Calculated properties

Crystal & Space group & Case & Method & Remark & Result \\
\hline
Ac2INO & I-4m2 & - & r2SCAN+rVV10 & - & I NQCC (absolute value) 71.2 MHz; max. NQR freq. (I) 21.4 MHz \\
CsLuS2 & P63/mmc & at 300 kelvin & r2SCAN+rVV10 & - & frequency at 50% cumulative lattice thermal conductivity 54 cm⁻¹; frequency at 90% cumulative lattice thermal conductivity 106 cm⁻¹ \\
pyrite-type N2Si & - & C-for-N substitution & DFT-HSE06 & further charges may be stable & ε(0/+) − Ev 0.59 eV; donor ionization energy (0/+) 6.14 eV; acceptor ionization energy (−/0) 1.09 eV; Ec − ε(−/0) 5.64 eV \\
lithium metasilicate & Cmc21 & - & an optimally tuned hybrid (PBE-based) & - & calculated Eg,dir − Eg,fund (OT hybrid functional) 0.34 eV; tuned SR EXX fraction 38.2 %; spread of the Wannier function used for tuning 1.08 Å² \\
Cl2Na & I4/mmm & - & r2SCAN+D3(BJ)-ATM & - & average volume per atom 26.5 Å3/atom \\
PdPt2Si2Sr & P-3m1 & - & DFT-r2SCAN & - & second-order elastic constant C11 219 GPa; second-order elastic constant C12 117 GPa; second-order elastic constant C13 72.8 GPa; second-order elastic constant C33 130 GPa; second-order elastic constant C44 44.5 GPa; second-order elastic constant C14 20.0 GPa \\
HfRhAl & Pnma & - & DFT-r2SCAN & - & ρλ product along the least favorable axis 25.9 ×10⁻¹⁶ Ω m² \\
Al6O12Sr4Te & I-43m & p-type conduction & HSE06 with spin–orbit coupling & The holes are so heavy that they may hop rather than move in bands, which the calculation assumes & Seebeck coefficient at 300 K and a carrier concentration of 1e+18 cm⁻³ 762 μV K⁻¹; Seebeck coefficient at 300 K and a carrier concentration of 1e+19 cm⁻³ 563 μV K⁻¹; Seebeck coefficient at 300 K and a carrier concentration of 1e+20 cm⁻³ 364 μV K⁻¹; Seebeck coefficient at 300 K and a carrier concentration of 1e+21 cm⁻³ 161 μV K⁻¹ \\
CsRbPdSe2 & Imm2 & - & r2SCAN+rVV10 shifted to the HSE06 gap & - & calculated absorption onset energy minus bandgap 0.74 eV; absorption threshold for vertical transitions at α = 10 μm⁻¹ 2.96 eV; 589 nm absorption coefficient due to k-conserving transitions 0.00 per μm; maximum theoretical PV efficiency for a 0.5-micrometer-thick absorber (direct absorption only) 7.8 % \\
CuF6Li2Na & R3 & - & DFT-r2SCAN & - & μ_Cu 1.22 Bohr magnetons \\
Ag2Ba2Se2Te & C2/m & - & r2SCAN+rVV10 & - & average Bader volume of Ag 25.4 Å^3; average Bader volume of Ba 27.5 Å^3; average Bader volume of Te 44.7 Å^3; average Bader volume of Se 35.7 Å^3 \\
LaMgAuP2 & P3m1 & - & HSE06 with spin–orbit coupling & - & Seebeck coefficient α at 600 K without doping 26 μV K⁻¹; Seebeck coefficient α at 900 K without doping 36 μV K⁻¹ \\
Sc2PdGe2 & P4/mbm & - & DFT-r2SCAN & - & ħω_p (intraband, unscreened) 2.91 eV; minimum unscreened ħω_p over polarizations 2.77 eV; ħω of the lowest plasmon 15.58 eV; solar absorptance at zero transmittance 50 %; light transmittance τv of a 10 nm layer 25 %; hyperbolic window width 0.00 eV \\
N3Sr2W & P-1 & - & DFT-r2SCAN & - & formation enthalpy -1.09 eV/atom \\
SrBi3CuS6 & Pmc21 & - & DFT-r2SCAN & - & root mean square displacement (RMSD) of Cu along the crystallographic a axis at 298 K 0.131 Å; square root of the b-axis mean-square displacement of Cu at 298 K 0.157 Å; rms thermal displacement of Cu atoms parallel to c at 298 K 0.127 Å; root mean square displacement (RMSD) of S along the crystallographic a axis at 298 K 0.100 Å; square root of the b-axis mean-square displacement of S at 298 K 0.108 Å; rms thermal displacement of S atoms parallel to c at 298 K 0.109 Å \\
B2MnO6Sn & R-3 & at 300 kelvin & r2SCAN+U & - & frequency at 50% cumulative lattice thermal conductivity 86 cm⁻¹; frequency at 90% cumulative lattice thermal conductivity 197 cm⁻¹ \\
Sr2Zn3As2O2 & I4/mmm & (105) surface & r2SCAN+rVV10 & - & surface electron affinity χ from a semilocal functional 2.93 eV; surface semilocal IP 3.96 eV \\
Ba4O12PaRu3 & Cm & - & DFT-r2SCAN & - & dNN(Ru–O) 1.98 Å; dNN(Pa–O) 2.15 Å; dNN(Ba–O) 2.74 Å \\
AlGaO3 & R32 & - & DFT-r2SCAN & - & compression modulus 246 GPa \\
CsBiO3 & Pm-3m & - & DFT-r2SCAN & the magnetic order is undecided & highest magnetic moment on any atom 0.07 Bohr magnetons; spontaneous magnetization 0.03 T; absolute DOS spin polarization at EF 74 % \\
flinkite (AsH4Mn3O8) & - & - & DFT-HSE06 & - & size of the largest magnetic moment inside any manganese atomic sphere 4.25 Bohr magnetons \\
rutile germania & - & Mn interstitial migration, 3+ charge state, unpaired electrons: 4 & DFT-r2SCAN & - & migration energy (Em) parallel to [0 0 1] 0.61 eV; upper bound for the barrier height of long-range 3-D migration 1.59 eV \\
Cd2MgSe4Zn & P1 & - & DFT-HSE06 & - & calculated Eg^dir 2.140 eV \\
PdIn & C2/m & - & HSEsol & - & near-Fermi-level density of states (DOS, window half-width ≈ 0.4 eV) 0.308 states/eV per atom \\
potassium fluorotantalate & P21/c & - & DFT-r2SCAN & - & formation energy relative to the convex hull 0.0 meV per atom; atomization energy per atom 5.05 eV/atom; density 4.18 g/cm3; spin-orbit-corrected formation energy per atom -3.471 eV/atom \\
Mg9In2Al & P4/mmm & - & DFT-r2SCAN & - & reflectance dip wavelength 570 nm; reflectance R(λ_dip) 82 % \\
NbRhAl & P63/mmc & - & DFT-r2SCAN & - & ħω_p (intraband, unscreened) 5.00 eV; minimum unscreened ħω_p over polarizations 4.02 eV; ħω of the lowest plasmon 19.30 eV; LSPR quality factor −ε′/ε″ (λ = 633 nm) 0.27; solar absorptance at zero transmittance 36 %; light transmittance τv of a 10 nm layer 16 % \\
GeRu2Zn6 & C2/m & - & DFT-r2SCAN & - & L* value 75; CIELAB a* (+ red, − green) -2; b* 1; CIE 1976 a,b chroma 2 \\
C2LiNa5Ni2O14P2 & Pm & - & DFT-HSE06 & - & calculated E_gap 5.37 eV \\
Si15Ge12Se73 glass & - & - & r2SCAN+rVV10 & a learned potential made the glass & density 3.83 g/cm3 \\
Ca3CuRhO6 & C2/c & at 600 K & DFT-r2SCAN & - & frequency at 50% cumulative lattice thermal conductivity for 100 nm grains 79 cm⁻¹; frequency at 90% cumulative lattice thermal conductivity for 100 nm grains 264 cm⁻¹ \\
Hg2W2O7 & P2/c & - & DFT-r2SCAN & - & formation energy relative to the convex hull 0.0 meV per atom; atomization energy per atom 5.13 eV/atom; density 8.78 g/cm3; spin-orbit-corrected formation energy per atom -1.779 eV/atom \\